DFT results

ZnH2Se2O8 (space group P21/c, No. 14), 300 K; DFT-r2SCAN; frequency below which heat is carried in 100 nm grains (50%) 48 cm-1; frequency below which heat is carried in 100 nm grains (90%) 203 cm-1
Mo5W6Sc (space group Immm, No. 71); DFT-r2SCAN; volume 16.0 Å³/atom
Al2Ni9Ta (space group P4/mmm, No. 123); DFT-r2SCAN; colour CIELAB (L*) 83; colour CIELAB (a*) 2; colour CIELAB (b*) 4; colour CIELAB (C*) 4
Fm-3m Ag(100)/P21/c ZrO2(110) interface; r2SCAN+rVV10 (remark: this method failed a lab check: work of separation); work of separation 0.930 J/m²
SnIn4Ag3Sr2 (space group P-4m2, No. 115); DFT-r2SCAN; calculated band gap 0.00 eV
Mg2MoO7Se (space group P21, No. 4); DFT-r2SCAN (remark: signs depend on the cell's orientation); piezoelectric strain coefficient (d34) 1.8 pC/N; piezoelectric strain coefficient (d36) -4.4 pC/N
P-3m1 Sb2Te(0001)/P63mc MoN(11-20) interface; r2SCAN+rVV10; work of separation 1.61 J/m²; shortest distance across 2.72 Å; contact potential 0.24 eV
Ba3Fe2PdO9 (space group P-3m1); r2SCAN+U; nearest neighbours (Fe–O) 1.98 Å; nearest neighbours (Pd–O) 2.02 Å; nearest neighbours (Ba–O) 2.82 Å